First-principles data

| Compound | Symmetry | Functional | Wave-like tunneling fraction of the lattice thermal conductivity at 300 K from the Boltzmann transport equation with r2SCAN+U [%] | avg. phonon Γ/ω (r2SCAN+U+vdW, 300 K) [%] |
|---|---|---|---|---|
| ScCrCl6 | P-31c | Boltzmann equation in r²SCAN+U+rVV10 | 5.00 | 1.5 |